PdGeSeS2 (C2/m), point defect Ge(Pd), in the growth that favours it most / r2SCAN+rVV10 with HSE06 band edges (remark: further charges may be stable) / E_form at the VBM (q = +2) -0.11 eV / E_form at the VBM (q = +1) -0.17 eV / E_form at the VBM (q = 0) 0.49 eV